Simulation summary

IrSnBi (F-43m)
functional: DFT (r2SCAN)
L* value: 78
redness (a*): -6
CIE b*: 9
colour coordinate C* (CIELAB): 11

Zr$_3$Tc$_2$Cu (#123)
functional: DFT (r2SCAN)
nearest-neighbour Zr–Tc distance: 2.78 Å
nearest-neighbour Zr–Cu distance: 2.86 Å

Sr3AcMn2O8 (Amm2)
functional: r2SCAN+U
size of the spin moment per manganese atom with spin-orbit interaction included: 3.10 μ_B
total spin magnetization with SOC: 7.00 μB per formula unit

Ag$_2$AsPSe$_2$ (#31), 2/2 superlattice
functional: PET-MAD-S 1.6 (machine-learned potential)
E$_f$: -0.08 eV per atom

ScCoCuIn (#216)
functional: DFT (r2SCAN)
number of electrons in occupied 5s states per In atom: 1.2
barycentre of the filled part of the In 5s band referenced to the Fermi energy: -6.53 eV
number of electrons in occupied 5p states per In atom: 2.9
barycentre of the filled part of the In 5p band referenced to the Fermi energy: -2.97 eV

Cu$_6$Zn$_3$As$_4$S$_{12}$ (#146), As-on-Zn antisite (AsZn), defect formation energy minimized over growth conditions
functional: r2SCAN with HSE06 band edges
remark: further charges may be stable
formation energy in the +1 charge state with the Fermi level at the valence band maximum: 1.02 eV
formation energy in the -1 charge state with the Fermi level at the valence band maximum: 2.30 eV

K$_2$AcNpSe$_4$ (#10)
functional: r2SCAN+rVV10
E_above_hull: 9 meV per atom
cohesion energy: 4.62 eV per atom
density ρ: 5.54 g/cm³
formation enthalpy with spin-orbit coupling: -1.914 eV per atom

Ge$_2$SeS (#11), substitutional N on the Se site (NSe)
functional: r2SCAN+rVV10 with HSE06 band edges
number of unpaired spins in charge state 0: 1
number of unpaired spins in charge state -1: 0.00

Sn$_2$TiS$_2$Se$_4$ (#164)
functional: rVV10
lowest optical phonon frequency at Γ (imaginary shown as negative): -107.6 cm-1

Nb6InSn (Amm2)
functional: DFT (r2SCAN)
V/N: 18.8 Å3/atom

Sc$_2$OS$_2$ (#129)
functional: r2SCAN+D3(BJ)
E$_f$: -2.74 eV per atom

InNb3S6 (P63/mcm)
functional: DFT (r2SCAN)
principal component of the electric field gradient at the indium site: -4.76 ×10²¹ V/m²
asymmetry parameter of the electric field gradient at In: 0.00
magnitude of C$_Q$(In): 88.9 MHz
highest-frequency In NQR line: 14.8 MHz
principal component of the electric field gradient at the sulfur site: 4.15 ×10²¹ V/m²
asymmetry parameter of the electric field gradient at S: 0.38

Ba$_3$Sr$_4$Gd$_3$Lu$_3$NiTe$_{12}$ (#146)
functional: DFT (r2SCAN)
density ρ: 6.02 g/cm³
cohesion energy: 4.37 eV per atom

PbSi$_3$CGe$_3$ (#38), +2.25% biaxial strain parallel to (010)
functional: DFT (r2SCAN)
lowest optical phonon frequency at Γ (imaginary shown as negative): 49.72 cm-1

KAgHgS$_2$ (#12), biaxially strained by +3% in the (010) plane, cell otherwise fixed
functional: evGW@r2SCAN
theoretical min. direct gap: 1.111 eV

Rb$_3$KHg$_2$Pb$_2$ (#6)
functional: hybrid DFT (HSE06)
theoretical min. direct gap: 0.659 eV